Computed values

When AcO3Sc (space group #74) is calculated with r²SCAN, the unit cell volume is 277.4 Å³ and the number of formula units Z is 4. When antiperovskite CCo3Zn is calculated with SevenNet-l3i5 (machine-learned potential), the unit cell volume (5 atoms) is 52.24 Å³. When potassium hexachloroniobate(V) (KNbCl6) (space group #149) is calculated with r²SCAN+rVV10, the unit cell volume (Z = 1) is 240.2 Å³ and the volume per atom is 30.03 Å³. When MgPd2Te6 (space group #148) is calculated with r²SCAN+rVV10, the unit cell volume (hexagonal axes) is 699.0 Å³ and the number of atoms in the cell is 27. When InSe3Sn (space group #162) is calculated with r²SCAN+rVV10, the unit cell volume is 277.9 Å³ and the number of atoms in the cell is 10. We ran r²SCAN on Tl3TaTe4 (space group I-43m) and found that its unit cell volume is 594.0 Å³ and its number of formula units Z is 2. We ran PET-MAD-S 1.6 (machine-learned potential) on Ba3Ca4 (space group #139) (remark: doubtful: it relaxed to a cell whose proportions differ from the given one's by over 8%) and found that its unit cell volume (14 atoms) is 722.3 Å³ and its volume per atom is 51.59 Å³. We ran r²SCAN+rVV10+SOC on MoS4Sn (space group #8) and found that its unit cell volume (Z = 2) is 246.5 Å³ and its volume per atom is 20.54 Å³. When W (space group Fm-3m) is calculated with LDA, the unit cell volume (4 atoms) is 63.07 Å³. When Th2SbI2 (space group R-3m) is calculated with r²SCAN, the unit cell volume (hexagonal axes) is 576.6 Å³, the number of formula units Z is 3 and the volume per atom is 38.44 Å³. We ran PBE on ordered PbZr0.5Ti0.5O3 (space group #44) and found that its unit cell volume (20 atoms) is 277.4 Å³ and its volume per atom is 13.87 Å³. We ran PET-OMAD-S (machine-learned potential) on O6PbSnTi2 (space group #99) and found that its unit cell volume is 128.1 Å³ and its number of atoms in the cell is 10. We ran SevenNet-l3i5 (machine-learned potential) on Al3NiPtRh (space group #99) and found that its unit cell volume (Z = 1) is 81.24 Å³. We ran PBEsol on HfTiOS (space group P63mc) and found that its unit cell volume is 102.5 Å³ and its number of atoms in the cell is 8. We ran MACE-MPA-0 (machine-learned potential) on IrPtSi (space group #6) and found that its unit cell volume (Z = 3) is 129.7 Å³ and its volume per atom is 14.41 Å³. When Al2InO6Y (space group #155) is calculated with PBE, the unit cell volume (hexagonal axes) is 311.0 Å³ and the number of formula units Z is 3. We ran rVV10 on C28H30O2S2 (space group P-1) and found that its unit cell volume is 570.0 Å³, its number of atoms in the cell is 62 and its volume per atom is 9.193 Å³. We ran WC on Mo4Nb (space group #69) and found that its unit cell volume (Z = 4) is 317.6 Å³. We ran PET-OMAD-S (machine-learned potential) on AsIn3P2 (space group #164) and found that its unit cell volume (Z = 1) is 126.5 Å³. We ran r²SCAN on AuNiSn4 (space group #123) and found that its unit cell volume is 136.5 Å³, its number of atoms in the cell is 6 and its volume per atom is 22.75 Å³. We ran r²SCAN on Cl6MgTi (space group #147) and found that its unit cell volume is 586.4 Å³ and its number of atoms in the cell is 24. When Ag2O5S2 (space group #8) is calculated with r²SCAN+rVV10, the unit cell volume is 523.8 Å³ and the number of atoms in the cell is 36. We ran HSE06 on rhombohedral lanthanum aluminate (space group #167) and found that its unit cell volume (hexagonal axes) is 325.0 Å³, its number of formula units Z is 6 and its volume per atom is 10.83 Å³. We ran r²SCAN on kotoite-type magnesium orthoborate and found that its unit cell volume (22 atoms) is 203.9 Å³ and its volume per atom is 9.270 Å³. When Li2Au2Si (space group Fdd2) is calculated with r²SCAN, the unit cell volume (Z = 8) is 753.6 Å³. We ran PBEsol on NiFeOS (space group R3m) (remark: doubtful) and found that its unit cell volume (hexagonal axes) is 130.0 Å³, its number of atoms in the cell is 12 and its volume per atom is 10.84 Å³. We ran r²SCAN+rVV10 on SbScSe3 (space group #11) and found that its unit cell volume is 263.1 Å³ and its number of atoms in the cell is 10. When ordered Ga0.5Al0.5As (space group #115) is calculated with PET-OMAD-S+D3(BJ) (machine-learned potential), the unit cell volume is 177.1 Å³ and the number of atoms in the cell is 8. When Li2AgAl (space group F-43m) is calculated with rev-vdW-DF2, the unit cell volume (Z = 4) is 251.5 Å³ and the volume per atom is 15.72 Å³. When C10H14MgN4O8 (space group #2) is calculated with HSE06+D3, the unit cell volume (37 atoms) is 341.9 Å³ and the volume per atom is 9.241 Å³. We ran GFN1-xTB (tight binding) on ordered Si0.5Sn0.5 (space group #166) and found that its unit cell volume (hexagonal axes) is 318.0 Å³ and its number of atoms in the cell is 12. When Gd3InO6 (space group #148) is calculated with r²SCAN+rVV10, the unit cell volume (hexagonal axes, 60 atoms) is 895.2 Å³.